First-principles data

compound, space group, method, remark, result
intermetallic CuCd₆, "Cmcm, no. 63", r2SCAN, -, unit cell volume 561.1 Å³; number of atoms in the cell 28
Cd₄ZnTe₅ (cadmium zinc telluride), "Imm2, no. 44", PBE, -, unit cell volume 689.2 Å³; number of formula units Z 2
Li3Ag6In, P21/m, r2SCAN, -, unit cell volume 341.4 Å³; number of atoms in the cell 20
Ba11Cd8Bi14, C2/m, r2SCAN+rVV10, -, unit cell volume (Z = 2) 2377 Å³
TiNbO₄ (titanium niobium oxide), "Cmmm, no. 65", r2SCAN, -, unit cell volume (12 atoms) 133.6 Å³; volume per atom 11.13 Å³
Ca4ZrPd5, P4/mmm, PET-MAD-S 1.6 (machine-learned potential), -, unit cell volume (10 atoms) 210.0 Å³
FeNiO₂ (iron nickel oxide), "C2/m, no. 12", PBE, -, unit cell volume (Z = 2) 76.74 Å³; volume per atom 9.593 Å³
Ba3 Ga2 Ge6 Pd3 Si1, "Fmm2, no. 42", PET-OMAD-S (machine-learned potential), -, unit cell volume (Z = 4) 1262 Å³; volume per atom 21.03 Å³
intermetallic WCo₄Al, "F4̄3m, no. 216", HSE03, doubtful: the cell isn't fully relaxed, unit cell volume 306.9 Å³; number of formula units Z 4; volume per atom 12.79 Å³
Sr₂AlWO₆ (strontium aluminum tungsten oxide), "I4/mmm, no. 139", r2SCAN+U, -, unit cell volume 234.0 Å³; number of atoms in the cell 20; volume per atom 11.70 Å³
Mg24 O32 Pd1 V3 Zn4, "I4/mmm, no. 139", r2SCAN+U, -, unit cell volume 1225 Å³; number of atoms in the cell 128; volume per atom 9.570 Å³
S4 Se2 W3, "Cm, no. 8", optB88-vdW, -, unit cell volume 347.7 Å³; number of atoms in the cell 18; volume per atom 19.32 Å³